DFT results

| compound | symmetry | theory | remark | result |
|---|---|---|---|---|
| trigonal Br₆CdNi₂ | P3̄1m | SCAN | another spin order may be lower | total magnetic moment 4.00 μB/formula unit |
| Mg3Ag4Zn | I4/mmm | r²SCAN | - | magnetic moment 0.00 μB per formula unit |
| tetragonal Na₂O₄SrTi | I4̄2m | r2SCANh | - | total spin moment per formula unit 0.00 μB |
| monoclinic F₆HgMn | C2/m | B3PW91 | another spin order may be lower | net magnetic moment per f.u. 3.00 μB |
| tetragonal Fe₇Ti₆ | I4/mmm | r²SCAN | the magnetic order is undecided | magnetic moment 3.63 μB per formula unit |
| triclinic IrMnNiSnV₄ | P1 | r²SCAN | - | magnetic moment per formula unit 0.87 μB |
| alpha-O₄TeV | - | r²SCAN | - | magnetic moment 1.00 μB/formula unit |
| tetragonal Ca₃Ga₂O₆ | I4/mmm | GGA-PBEsol | - | net magnetic moment per f.u. 0.00 μB |
| tetragonal MnSn₂TiY | I4̄m2 | mBEEF | doubtful; another spin order may be lower | total magnetic moment 1.51 μB per formula unit |
| monoclinic CsRbSb₃Se₃Tc₃W₃ | P2₁/m | r2SCAN+rVV10 | - | net magnetic moment 0.00 μB per formula unit |
| cubic Laves phase LaRu₂ | - | vdW-DF2 | - | total magnetic moment per formula unit 0.00 μB |
| PtCo7Si4 | Pmm2 | GGA-PBE | another spin order may be lower | magnetic moment 1.78 μB/formula unit |
| trigonal Ca₂Cl₉Cs₃Tl | P3̄m1 | r2SCAN+rVV10 | - | magnetic moment 0.00 μB/formula unit |
| KAg5Se | Cmcm | r2SCAN+rVV10 | - | net magnetic moment 0.00 μB per formula unit |
| cubic Ir₇Ni | Fm3̄m | PBEsol+SOC | - | magnetic moment per formula unit 1.75 μB |
| orthorhombic ErHf₂Zr | Pmm2 | GGA-PBEsol | another spin order may be lower | magnetic moment 2.55 μB per formula unit |